Task: estimate the hybrid DFT (HSE06) result for strontium hexafluorozirconate (space group Cmme) (temperature: 300).
Answer: component of the lattice thermal conductivity tensor along c at 300 K (DFT-HSE06, BTE) 1.68 W/(m·K)